PBE gives Mo4ZrN5 (space group Immm) a density of states N(E) averaged over approximately EF ± 0.2 eV of 0.536 states/eV per atom.
PBE gives the (100) surface of PdNiGe (space group P4/nmm) (9.1 Å film) a density of states N(E) averaged over approximately EF ± 0.2 eV of 0.352 states/eV per atom.
PBEsol gives NbWAlC (space group P6_3mc) a density of states N(E) averaged over approximately EF ± 0.2 eV of 0.398 states/eV per atom, a shear modulus (VRH average) of 131.6 GPa, a modulus of elasticity (Hill average) of 325.4 GPa, an elastic stiffness constant C11 of 360.8 GPa, an elastic stiffness constant C12 of 89.02 GPa and an elastic stiffness constant C13 of 153.5 GPa.
PBEsol predicts that cubic perovskite BaRuO3 (remark: doubtful) has a density of states N(E) averaged over approximately EF ± 0.2 eV of 0.714 states/eV per atom and a maximum local spin moment of 0.745 μ_B.
r2SCAN+SOC gives CaPb3 (space group Pm-3m) a density of states N(E) averaged over approximately EF ± 0.2 eV of 0.386 states/eV per atom.
LDA predicts that B1 HfC has a density of states N(E) averaged over approximately EF ± 0.2 eV of 0.141 states/eV per atom.
PBE+D3(BJ) gives a sheet of In2Te3 (two layers, parallel, Te over Te) a density of states N(E) averaged over approximately EF ± 0.2 eV of 0.420 states/eV per atom and a bilayer binding energy of 0.242 J/m2.
PBEsol predicts that TaNi2 (space group I4/mmm) has a density of states N(E) averaged over approximately EF ± 0.2 eV of 0.443 states/eV per atom, a mean Fermi velocity ⟨vF⟩ of 4.163 10⁵ m/s, a shear modulus (VRH average) of 81.30 GPa, a modulus of elasticity (Hill average) of 218.8 GPa, an elastic stiffness constant C11 of 292.9 GPa and an elastic stiffness constant C12 of 243.8 GPa.
LDA gives NiSi2 (space group Fm-3m) a density of states N(E) averaged over approximately EF ± 0.2 eV of 0.295 states/eV per atom and a mean Fermi velocity ⟨vF⟩ of 6.782 10⁵ m/s.
PBEsol gives YAs (space group Fm-3m) (on the lattice of ScAs) a density of states N(E) averaged over approximately EF ± 0.2 eV of 0.130 states/eV per atom, a directionally averaged bare plasma frequency of 3.268 eV and a direction-averaged ρλ of 37.27 10⁻¹⁶ Ω m².
PBEsol gives AlB2-type ScB2 a density of states N(E) averaged over approximately EF ± 0.2 eV of 0.307 states/eV per atom, a mean Fermi velocity ⟨vF⟩ of 6.070 10⁵ m/s, a directionally averaged bare plasma frequency of 5.688 eV, a ħω_p,ab of 5.821 eV, a Drude ħω_p (c-axis component) of 5.411 eV and a direction-averaged ρλ of 9.633 10⁻¹⁶ Ω m².
vdW-DF gives Cu3Au-type Pt3Pb a density of states N(E) averaged over approximately EF ± 0.2 eV of 0.334 states/eV per atom and a mean Fermi velocity ⟨vF⟩ of 2.568 10⁵ m/s.